Simulation summary

Ba4MnTaO8 [Cmmm], neutral H interstitial, 28-atom cell by B1WC => calculated widest gap near the Fermi level 1.738 eV, calculated gap between filled and empty levels 1.738 eV, net spin moment of the cell 9 μB, largest spin moment on one atom 4.434 μB
orthorhombic GdScO3 by DD-r2SCANH => calculated widest gap near the Fermi level 6.823 eV, calculated gap between filled and empty levels 6.823 eV, largest spin moment on one atom 6.879 μB
monoclinic Sn2Ge3SSe4 [Cm], Al at the Sn position (next to 6 Se), 1 in 6 by hybrid DFT (HSE06) => calculated widest gap near the Fermi level 0.284 eV, calculated gap between filled and empty levels 0.000 eV
K2NiF4-type Ca2SiO4 [I4/mmm], Ni at the Ca position, 10% Ni by DFT-PBEsol (remark: doubtful) => calculated widest gap near the Fermi level 2.655 eV